| Formula | Symmetry | Functional | Result |
|---|---|---|---|
| KNbO3 | R-3, no. 148 | SCAN+rVV10 | unit cell volume (hexagonal axes) 448.5 Å³; number of formula units Z 6 |
| Cl2O2Sn2Zn | C2/m, no. 12 | SevenNet-l3i5 (machine-learned potential) | unit cell volume 294.6 Å³; number of atoms in the cell 14; volume per atom 21.04 Å³ |
| ScSnZr2 | Cmcm, no. 63 | r2SCAN | cell volume (Z = 4) 381.4 Å³ |
| Ba5Bi2OTe | P4/mmm, no. 123 | HSE06 | volume of the conventional unit cell 354.4 Å³; number of atoms in the cell 9 |
| AlB2-type VB2 | P6/mmm | r2SCAN | unit cell volume (3 atoms) 23.26 Å³; volume per atom 7.753 Å³ |
| C2NbTa | P-6m2, no. 187 | PBE | cell volume V (4 atoms) 52.71 Å³; volume per atom 13.18 Å³ |
| BN4Sc2Y | Pmmm, no. 47 | r2SCAN | unit cell volume (Z = 1) 88.13 Å³ |
| Ba2CsKNa8 | P3m1, no. 156 | PET-MAD-S 1.6 (machine-learned potential) | cell volume V 594.1 Å³; number of formula units Z 1; volume per atom 49.51 Å³ |